Computed values

crystal	space group	system	theory	cutoff frequency for 50% of the phonon heat transport [cm^-1]	cutoff frequency for 90% of the phonon heat transport [cm^-1]
ordered Hf0.5Zr0.5GeO4	I-4m2	evaluated at temperature T = 600 K	r2SCAN	81	276
ordered BaTe0.75Se0.25	Pmmm	evaluated at temperature T = 600 K	r2SCAN+rVV10	41	78
KSnAs	P63mc	evaluated at temperature T = 300 K	r2SCAN+rVV10	44	81
orthorhombic perovskite strontium hafnate	Pnma	evaluated at temperature T = 600 K	r2SCAN	72	347
Sr2CrOsO6	R-3	at 300 K	r2SCAN+U	96	302
ordered TiGe1.5Si0.5	Pmma	evaluated at temperature T = 300 K	r2SCAN	86	189
ZnFeAlO4	Imma	evaluated at temperature T = 300 K	r2SCAN+U	78	220
BaZnOSe	Cmcm	at 300 K	r2SCAN	50	186
AcOCl	P4/nmm	at 300 K	r2SCAN	66	329
CaMg2ZnF8	Cmmm	evaluated at temperature T = 300 K	r2SCAN	86	242
CoNbO4	C2/m	at 300 K	r2SCAN+U	85	239
CrNb2O6	C2/c	at 600 K	r2SCAN+U	67	315